Simulation summary

We ran r2SCAN+D3(BJ)-ATM on C12H30I4N2 (space group C2/m, monoclinic) and found that its lowest optical phonon frequency at Γ (imaginary shown as negative) is 27.26 cm-1, its ε_∞ (isotropic average) is 3.317 and its directionally averaged long-wavelength refractive index is 1.821.